formula & space group & functional & result \\
\hline
Cd3Hg3P4 & P-42m, No. 111 & PBE & volume of the unit cell 252.3 Å³; number of formula units Z 1 \\
BiSb2S3 & P-3m1, No. 164 & r2SCAN+rVV10 & volume of the unit cell (12 atoms) 317.3 Å³; volume per atom 26.44 Å³ \\
CaAg2O2 & I41/amd, No. 141 & r²SCAN & volume of the unit cell (Z = 4) 306.9 Å³; volume per atom 15.34 Å³ \\
Sr2CdPAs & Cmc21, No. 36 & r²SCAN & volume of the unit cell (20 atoms) 561.4 Å³ \\
Ti4WC5 & I4/m & r²SCAN & volume of the unit cell 202.2 Å³; number of atoms in the cell 20; volume per atom 10.11 Å³ \\
Cr4Tl13Si4 & Imm2, No. 44 & PBE & volume of the unit cell 1044 Å³; number of atoms in the cell 42 \\
ZnSnS3 & R-3, No. 148 & r²SCAN & volume of the unit cell (hexagonal axes, 30 atoms) 663.1 Å³ \\
2H-molybdenum(IV) telluride & - & rev-vdW-DF2 & volume of the unit cell 152.1 Å³; number of formula units Z 2; volume per atom 25.35 Å³ \\